Calculated properties

* V$_8$Ir intermetallic (I4/mmm): SevenNet-l3i5 (machine-learned potential) cell volume V 249.2 Å³, number of formula units Z 2, volume per atom 13.84 Å³